Rb3RhH6 [Fm-3m], at 6 GPa
functional: PBEsol+DMFT
largest persistent d-electron local moment in the paramagnet: 0.000 Bohr magnetons
largest instantaneous d-shell magnetic moment: 1.042 Bohr magnetons

Sr2CuO4 [I4/mmm, #139], at 8 GPa
functional: PBEsol+DMFT
largest persistent d-electron local moment in the paramagnet: 0.050 Bohr magnetons
largest instantaneous d-shell magnetic moment: 0.935 Bohr magnetons
quasi-particle mass in units of the bare band mass: 1.093

TiSi2-type RuAl2
functional: PBEsol+DMFT
largest persistent d-electron local moment in the paramagnet: 0.027 Bohr magnetons
largest instantaneous d-shell magnetic moment: 1.403 Bohr magnetons

FeCoSi [Pnma], at 7.5 GPa
functional: PBEsol+DMFT
largest persistent d-electron local moment in the paramagnet: 0.559 Bohr magnetons
largest instantaneous d-shell magnetic moment: 1.766 Bohr magnetons
quasi-particle mass in units of the bare band mass: 1.607

copper(II) aluminate spinel, at 9 GPa
functional: PBEsol+DMFT
largest persistent d-electron local moment in the paramagnet: 0.941 Bohr magnetons
largest instantaneous d-shell magnetic moment: 0.973 Bohr magnetons

IrRhCo2 [I-4m2], Fe substituting for Rh, 1 in 9
functional: PBEsol+DMFT
largest persistent d-electron local moment in the paramagnet: 1.064 Bohr magnetons
largest instantaneous d-shell magnetic moment: 2.126 Bohr magnetons

CuAl2-type Zr2Ni, uniaxial [110] strain of +0.75%
functional: PBEsol+DMFT
largest persistent d-electron local moment in the paramagnet: 0.034 Bohr magnetons
largest instantaneous d-shell magnetic moment: 1.038 Bohr magnetons
quasi-particle mass in units of the bare band mass: 1.051

L10 MnGa [P4/mmm], +3% uniaxial strain along [110], other dimensions held
functional: PBEsol+DMFT
remark: not the ground state
largest persistent d-electron local moment in the paramagnet: 2.515 Bohr magnetons
largest instantaneous d-shell magnetic moment: 2.944 Bohr magnetons